First-principles data

Crystal & Space group & Case & Method & Remark & Mean lattice thermal conductivity at 300 K by the Boltzmann equation in r2SCAN+U [W/(m K)] & Lattice thermal conductivity in its worst direction at 300 K by the Boltzmann equation in r2SCAN+U [W/(m K)] & Ratio of the best direction's lattice thermal conductivity to the worst's at 300 K by the Boltzmann equation in r2SCAN+U \\
\hline
triclinic Cu$_2$La$_2$O$_5$ & P$\bar{1}$ & temperature: 300 & Boltzmann equation in r2SCAN+U & without scattering by spins & 1.98 & 1.71 & 1.37 \\